Sr2Pd3In6 intermetallic in P-62m, no. 189 by r²SCAN → volume 24.9 Å³/atom
GdNi3 intermetallic in R-3m, no. 166 by r²SCAN → R(450 nm) 56 %, R(550 nm) 60 %, R(633 nm) 63 %, R(650 nm) 63 %
ScHfFe4 intermetallic in F-43m, no. 216 by r²SCAN → free-carrier plasma energy without interband screening 3.33 eV, lowest plasmon frequency 17.03 eV, quasi-static Q_LSPR (−ε_1/ε_2) at 633 nm 0.06, solar absorptance at zero transmittance 41 %, T_vis of a 10 nm film 18 %, mean interband ε″ (800–2500 nm) 41
RbTlTeSe4 in Cm, no. 8 by r2SCAN+rVV10 → nearest-neighbour spacing d(Se–Se) 2.38 angstrom, shortest Te–Se bond length 2.83 angstrom, shortest Tl–Se bond length 3.30 angstrom, shortest Rb–Se bond length 3.44 angstrom
BaMg5 intermetallic in P6/mmm, no. 191 by r²SCAN → partial DOS of Ba 5d states at E_F per eV and Ba atom 1.22
Ca2Pt4GaGe3 in P-4m2 by r²SCAN → electric field gradient V_zz at Ca 1.13 ×10²¹ V/m², calcium electric field gradient (EFG) asymmetry parameter 0.30, unsigned quadrupole coupling constant (QCC) of Ca 1.11 MHz, highest NQR transition frequency for Ca 0.236 MHz, electric field gradient V_zz at Ga -4.09 ×10²¹ V/m², gallium electric field gradient (EFG) asymmetry parameter 0.00
Ti4BC2 in Cmcm by r²SCAN → plasma frequency ω_p 2.78 eV, v_F,rms 2.51 ×10⁵ m/s, product of electrical resistivity ρ and carrier mean free path λ 16.7 ×10⁻¹⁶ Ω m², lowest free-carrier plasma energy 2.15 eV, maximum plasma frequency 3.45 eV, ρλ along the most favorable axis 11.2 ×10⁻¹⁶ Ω m²
Y2FeRh2Ir2B4 in Fmmm, no. 69, Ir-193 Mossbauer data by r²SCAN → isomer shift at Ir nuclei with respect to a metallic Ir absorber 0.02 mm/s
Ru2CoAl4 in R-3m by GGA-PBEsol → lowest Γ-point phonon frequency excluding acoustic modes (imaginary reported as negative) 105.2 cm⁻¹
Ta6RhPd in Pm-3 by r²SCAN → σ_abs/V for a small spherical nanoparticle in water at λ = 400–700 nm 9.5 μm²/μm³, σ_abs/V for a small spherical nanoparticle in water at λ = 700–1350 nm 3.0 μm²/μm³
Ti5Si4(001) deposited on BaHCl(001) by r2SCAN+rVV10 (remark: this method failed a lab check: work of separation) → interfacial work of separation 0.59 J/m²
Zr4CoNiAs2 in Pm by r²SCAN → elastic modulus c44 104 GPa, elastic modulus c55 76.7 GPa, elastic modulus c66 94.8 GPa, elastic modulus c15 -10.9 GPa, elastic modulus c25 6.0 GPa, elastic modulus c35 -11.7 GPa